Mn3Sc2Si3Ti (space group Amm2)
functional: DFT (r2SCAN)
mass density: 4.54 g/cm³
decomposition energy (negative if stable): 31 meV/atom
E_coh per atom: 4.69 eV per atom
density of states at the Fermi energy: 0.56 per eV per atom

MgBr2·6H2O (space group C2/m)
functional: r2SCAN+rVV10
mass density: 2.18 g/cm³
decomposition energy (negative if stable): -1 meV/atom
E_coh per atom: 3.59 eV per atom
measured: density = 2 g/cm³ (monoclinic)

Hf2O5Pd (space group C2), spin-paired calculation
functional: DFT (r2SCAN)
mass density: 9.56 g/cm³
E_coh per atom: 6.78 eV per atom

K3TaTe4 (space group Cmc21)
functional: r2SCAN+rVV10
mass density: 4.39 g/cm³
decomposition energy (negative if stable): 11 meV/atom
E_coh per atom: 3.57 eV per atom

4H-CSi
functional: r2SCAN+rVV10
mass density: 3.23 g/cm³
decomposition energy (negative if stable): -323 meV/atom
E_coh per atom: 6.59 eV per atom
measured: density = 3.21 g/cm³ (4-layer polytype, ceramic, sintered, mixed 4H/6H, powder with 0.6 wt% O); CSi (phase not stated): cohesive energy = 1230 kJ/mol (298 K, enthalpy of atomization at 25 C)

O6Pt3Zn (space group Cmmm)
functional: DFT (r2SCAN)
mass density: 11.04 g/cm³
decomposition energy (negative if stable): -34 meV/atom
E_coh per atom: 4.38 eV per atom

OSb3Y4 (space group I-42d)
functional: DFT (r2SCAN)
mass density: 5.78 g/cm³
decomposition energy (negative if stable): 154 meV/atom
E_coh per atom: 5.08 eV per atom
density of states at the Fermi energy: 0.38 per eV per atom

KNaSmNbO5 (space group P4/nmm)
functional: DFT (r2SCAN)
mass density: 4.81 g/cm³
decomposition energy (negative if stable): -13 meV/atom

Be2HgZr2 (space group P4/mbm)
functional: DFT (r2SCAN)
mass density: 8.19 g/cm³
decomposition energy (negative if stable): -47 meV/atom
E_coh per atom: 4.18 eV per atom
density of states at the Fermi energy: 0.29 per eV per atom

amorphous Zn58Sn42 oxide
functional: r2SCAN+rVV10
remark: a learned potential made the glass
ρ: 6.216 g/cm³
tensile modulus: 119.208 GPa
average cation coordination: 5.000
mean bond distance: 2.035 angstrom
ΔEf: -1.679 eV per atom

Cs2RbCuSiTe4 (space group Cm)
functional: DFT (r2SCAN)
mass density: 4.21 g/cm³
decomposition energy (negative if stable): 31 meV/atom
E_coh per atom: 2.99 eV per atom

ordered Ba0.5Ca0.5Ir2 (space group F-43m)
functional: DFT (r2SCAN)
mass density: 13.70 g/cm³
decomposition energy (negative if stable): 195 meV/atom
E_coh per atom: 5.69 eV per atom
density of states at the Fermi energy: 0.66 per eV per atom

AcB12H12 (space group P31c)
functional: DFT (r2SCAN)
mass density: 2.45 g/cm³

Cu2NiO3 (space group Pmmn)
functional: DFT (r2SCAN)
mass density: 6.63 g/cm³
decomposition energy (negative if stable): 44 meV/atom
E_coh per atom: 4.35 eV per atom

BF6Ni (space group P-1)
functional: r2SCAN+U
mass density: 3.24 g/cm³
decomposition energy (negative if stable): 31 meV/atom

InMg4PSe4 (space group Pmn21)
functional: r2SCAN+rVV10
mass density: 3.58 g/cm³
decomposition energy (negative if stable): 25 meV/atom
E_coh per atom: 3.65 eV per atom